1. P63/mmc Hf(0001) on P63mc AlN(0001)A, fit 3: r²SCAN+rVV10 (remark: this method failed a lab check: work of separation) interfacial work of separation 4.66 J/m^2
2. C2/m Sr2Ru3O10(100) on P-6m2 MoP(0001): r²SCAN+rVV10 interfacial work of separation 2.81 J/m^2, shortest film–substrate distance 1.78 Å, contact potential V_c -0.21 eV
3. monoclinic ScTaO4 (11-1) on a monoclinic BiO2 (11-1) substrate: r²SCAN+rVV10 interfacial work of separation 0.79 J/m^2, shortest film–substrate distance 1.93 Å, interface dipole potential step ΔV 0.84 eV
4. cubic HfO2 (111) on a hexagonal ZnO (10-10) substrate: r²SCAN+rVV10 interfacial work of separation 1.49 J/m^2, shortest film–substrate distance 1.96 Å, interface dipole potential step ΔV 0.548 eV
5. cubic YP (100) on a cubic GaP (100) substrate, fit 2: r²SCAN+rVV10 (remark: this method failed a lab check: work of separation) interfacial work of separation 1.26 J/m^2
6. P63/mmc Zr3Al3C5(0001) on P-4m2 AlInAs2(112) [zincblende (110)]: r²SCAN+rVV10 (remark: this method failed a lab check: work of separation) interfacial work of separation 1.74 J/m^2
7. bcc Na (111) on a tetragonal BaCu2O2 (100) substrate: r²SCAN+rVV10 (remark: this method failed a lab check: work of separation) interfacial work of separation 0.799 J/m^2
8. tetragonal ZrO2 (100) on a trigonal ThCu2P2 (0001) substrate: r²SCAN+rVV10 interfacial work of separation 1.18 J/m^2, shortest film–substrate distance 2.04 Å, interface dipole potential step ΔV -0.96 eV